## MgCu2Al (Fm-3m)
DFT (r2SCAN) results
remark: metallic, and in good metals electrons carry most of the heat
ratio of bulk modulus to shear modulus: 1.90
compressional wave velocity: 5.81 km/s
sound velocity v_T (shear mode): 3.23 km/s
average elastic wave velocity v_m: 3.60 km/s
Debye temperature T_D: 446 K
κ_ph,min: 1.2 W m-1 K-1

## Y2Cu2In (Cmmm)
DFT (r2SCAN) results
remark: metallic, and in good metals electrons carry most of the heat
ratio of bulk modulus to shear modulus: 2.73
compressional wave velocity: 4.13 km/s
sound velocity v_T (shear mode): 2.05 km/s
average elastic wave velocity v_m: 2.30 km/s
Debye temperature T_D: 247 K
κ_ph,min: 0.59 W m-1 K-1

## Sr2Ag4ZnAl3 (P-4m2)
DFT (r2SCAN) results
remark: metallic, and in good metals electrons carry most of the heat
ratio of bulk modulus to shear modulus: 3.39
compressional wave velocity: 3.89 km/s
sound velocity v_T (shear mode): 1.79 km/s
average elastic wave velocity v_m: 2.02 km/s
Debye temperature T_D: 215 K
κ_ph,min: 0.53 W m-1 K-1

## TaIr2Zn (I4/mmm)
DFT (r2SCAN) results
remark: metallic, and in good metals electrons carry most of the heat
ratio of bulk modulus to shear modulus: 2.42
compressional wave velocity: 4.90 km/s
sound velocity v_T (shear mode): 2.53 km/s
average elastic wave velocity v_m: 2.83 km/s
Debye temperature T_D: 343 K
κ_ph,min: 0.92 W m-1 K-1

## Ba8Al10O5(BO3)12 (P-1)
DFT (r2SCAN) results
ratio of bulk modulus to shear modulus: 1.98
compressional wave velocity: 5.65 km/s
sound velocity v_T (shear mode): 3.11 km/s
average elastic wave velocity v_m: 3.46 km/s
Debye temperature T_D: 437 K
κ_ph,min: 1.2 W m-1 K-1

## Ti3Ru2Au (P4/mmm)
DFT (r2SCAN) results
remark: metallic, and in good metals electrons carry most of the heat
ratio of bulk modulus to shear modulus: 2.68
compressional wave velocity: 5.46 km/s
sound velocity v_T (shear mode): 2.72 km/s
average elastic wave velocity v_m: 3.05 km/s
Debye temperature T_D: 366 K
κ_ph,min: 0.98 W m-1 K-1

## Au8Sb (I4/mmm)
DFT (r2SCAN) results
remark: metallic, and in good metals electrons carry most of the heat
ratio of bulk modulus to shear modulus: 13.3
compressional wave velocity: 2.95 km/s
sound velocity v_T (shear mode): 0.77 km/s
average elastic wave velocity v_m: 0.88 km/s
Debye temperature T_D: 99 K
κ_ph,min: 0.36 W m-1 K-1

## Ta4W3Pd (Pmmm)
DFT (r2SCAN) results
remark: metallic, and in good metals electrons carry most of the heat
ratio of bulk modulus to shear modulus: 2.75
compressional wave velocity: 4.63 km/s
sound velocity v_T (shear mode): 2.29 km/s
average elastic wave velocity v_m: 2.57 km/s
Debye temperature T_D: 299 K
κ_ph,min: 0.78 W m-1 K-1

## BaHo2CuO5 (Pnma)
DFT (r2SCAN) results
ratio of bulk modulus to shear modulus: 1.85
compressional wave velocity: 5.33 km/s
sound velocity v_T (shear mode): 2.99 km/s
average elastic wave velocity v_m: 3.32 km/s
Debye temperature T_D: 416 K
κ_ph,min: 1.1 W m-1 K-1

## BaB2Te2S6 (P-1)
r2SCAN+rVV10 results
ratio of bulk modulus to shear modulus: 2.76
compressional wave velocity: 2.94 km/s
sound velocity v_T (shear mode): 1.45 km/s
average elastic wave velocity v_m: 1.63 km/s
Debye temperature T_D: 163 K
κ_ph,min: 0.36 W m-1 K-1

## Ba2HgS5 (Pnma)
r2SCAN+rVV10 results
ratio of bulk modulus to shear modulus: 2.00
compressional wave velocity: 3.58 km/s
sound velocity v_T (shear mode): 1.96 km/s
average elastic wave velocity v_m: 2.18 km/s
Debye temperature T_D: 216 K
κ_ph,min: 0.46 W m-1 K-1

## SrNi4Ga6 (P-6m2)
DFT (r2SCAN) results
remark: metallic, and in good metals electrons carry most of the heat
ratio of bulk modulus to shear modulus: 2.08
compressional wave velocity: 4.99 km/s
sound velocity v_T (shear mode): 2.70 km/s
average elastic wave velocity v_m: 3.02 km/s
Debye temperature T_D: 364 K
κ_ph,min: 0.95 W m-1 K-1